Simulation summary

Calculations on trigonal Hf$_{6}$N (space group P-31c, trigonal) with r²SCAN yield a cell volume V (14 atoms) of 274.1 Å³.